First-principles data

formula & symmetry & case & method & result \\
\hline
Mg1 Zr8 & I4/mmm & - & r2SCAN & number of electrons per f.u. not assigned to any atom 0.10 \\
BeAg2Br4 & I-42m & - & GFN1-xTB (tight binding) & Debye temperature from elastic wave velocities 107.1 K \\
Cr4 Ti1 V1 & F$\bar{4}$3m & - & LDA & electronic density of states near the Fermi level (within about 0.2 eV) 0.746 states/eV per atom \\
Hf3 N4 Sc2 & P$\bar{3}$m1 & - & r2SCAN & Sc RMS displacement per axis at 0 K 0.038 angstrom; Hf RMS displacement per axis at 0 K 0.027 angstrom; N RMS displacement per axis at 0 K 0.051 angstrom \\
BaCaLa2Rh & P4/mmm & - & r2SCAN & closest La–Rh contact distance 2.82 angstrom; closest Ca–Rh contact distance 3.04 angstrom; closest Ba–Ca contact distance 3.98 angstrom \\
ScInS3 & P21/m & at 300 K & r²SCAN+rVV10 & median group velocity of heat-carrying phonons along the direction of highest thermal conductivity 1.8 km/s; median lifetime of heat-carrying phonons along the direction of highest thermal conductivity 5.4 ps \\
Ti5Al2C3 & R-3m & - & r2SCAN & high-energy cut-off of the phonon spectrum 88 meV \\
Ge1 In1 K1 O6 Si1 & C2 & - & HSE06 & V/N 13.0 Å^3/atom \\